Calculations on WFeZn2 (P4/mmm) with DFT (PBEsol) yield a unit-cell volume of 53.93 Å³ and a number of atoms in the cell of 4.
With DFT (PBEsol), we obtain for Pd(IO3)2 (Pbca) a unit-cell volume of 518.8 Å³, a number of atoms in the cell of 36 and a volume per atom of 14.41 Å³.
Calculations on AuBr (I41/amd) with MACE-MPA-0 (machine-learned potential) yield a unit-cell volume (Z = 8) of 513.1 Å³.
With DFT (PBEsol), we obtain for Zr2RuC (P6_3/mmc) a unit-cell volume of 121.5 Å³ and a number of atoms in the cell of 8.
Calculations on GeS2 (P4_2/nmc) with HSE06+D3(BJ) yield a unit-cell volume of 128.6 Å³ and a number of formula units Z of 2.
With r²SCAN+D3(BJ), we obtain for ZnAt2 (P42/nmc) a unit-cell volume (6 atoms) of 235.4 Å³.
With r2SCAN meta-GGA, we obtain for Y2ScAlN4 (P2/m) a unit-cell volume of 98.42 Å³ and a number of formula units Z of 1.
Calculations on AlTaO4 (Pbcn) with PET-OMat-S (machine-learned potential) yield a unit-cell volume of 247.0 Å³ and a number of formula units Z of 4.
Calculations on pyrochlore Lu2Ru2O7 with r2SCAN meta-GGA yield a unit-cell volume of 1022 Å³ and a number of atoms in the cell of 88.
With DFT (PBEsol), we obtain for B1 ZrN a unit-cell volume of 94.45 Å³ and a number of formula units Z of 4.
With r²SCAN+rVV10, we obtain for stannite CuZn2GaSe4 a unit-cell volume (Z = 2) of 351.4 Å³ and a volume per atom of 21.96 Å³.
With r²SCAN+U, we obtain for MnFeRe2O8 (P-1) a unit-cell volume (Z = 2) of 271.0 Å³.
Calculations on Ag2Sb3Te3Se2 (I4/mmm) with r²SCAN+rVV10 yield a unit-cell volume (20 atoms) of 576.6 Å³.
With r2SCAN meta-GGA, we obtain for WSnO4 (Cmmm) a unit-cell volume of 141.5 Å³ and a number of atoms in the cell of 12.
With vdW-DF2, we obtain for ZnTe a unit-cell volume of 257.7 Å³ and a number of formula units Z of 4.
Calculations on Sc4Bi3S (Cmmm) with HISS yield a unit-cell volume (16 atoms) of 392.0 Å³ and a volume per atom of 24.50 Å³.
With AM05, we obtain for CoGa3 (P4_2/mnm) a unit-cell volume of 241.3 Å³, a number of atoms in the cell of 16 and a volume per atom of 15.08 Å³.
Calculations on SnSiO4 (Pmn2_1) with DFT (PBE) yield a unit-cell volume of 123.9 Å³ and a number of formula units Z of 2.
Calculations on SiO2 (Fddd) with optB86b-vdW yield a unit-cell volume (48 atoms) of 665.4 Å³.
With PET-OMat-S+D3(BJ) (machine-learned potential), we obtain for Bi2S2Se (R-3m) a unit-cell volume (hexagonal axes, Z = 3) of 399.5 Å³.
Calculations on Mg2Zn3CdSe2Te4 (C2) with PET-OMat-S (machine-learned potential) yield a unit-cell volume (Z = 2) of 717.4 Å³.
With MACE-MPA-0 (machine-learned potential), we obtain for SrSnCrNbO6 (F-43m) (remark: not the ground state) a unit-cell volume of 517.1 Å³ and a number of formula units Z of 4.
Calculations on KCaI2Br (Cmcm) with DFT (PBEsol) yield a unit-cell volume (20 atoms) of 725.0 Å³ and a volume per atom of 36.25 Å³.
With DFT-LDA, we obtain for In4Al4NAs7 (R3m) a unit-cell volume (hexagonal axes, Z = 3) of 1113 Å³.
With DFT (PBEsol), we obtain for CdMgPt2Al (I-4m2) a unit-cell volume of 177.4 Å³ and a number of atoms in the cell of 10.
With DFT (PBEsol), we obtain for InAl2BN4 (Pm) a unit-cell volume (Z = 1) of 83.50 Å³.
Calculations on SrAlSiH (P3m1) with HSE06 hybrid DFT yield a unit-cell volume (4 atoms) of 75.96 Å³.
With r²SCAN+rVV10, we obtain for CdICl (P3m1) a unit-cell volume (3 atoms) of 90.45 Å³.
With PET-OMat-S (machine-learned potential), we obtain for L12 TiPd3 (Pm-3m) a unit-cell volume of 60.35 Å³, a number of formula units Z of 1 and a volume per atom of 15.09 Å³.
With PET-OMat-S (machine-learned potential), we obtain for Zr2Co2Cu (Immm) a unit-cell volume of 154.4 Å³ and a number of formula units Z of 2.
Calculations on C49 HfSi2 (Cmcm) with PET-OMAD-S (machine-learned potential) yield a unit-cell volume (Z = 4) of 190.9 Å³.
With r2SCAN meta-GGA, we obtain for Ti4RuGe (P-3m1) a unit-cell volume (Z = 4) of 372.2 Å³ and a volume per atom of 15.51 Å³.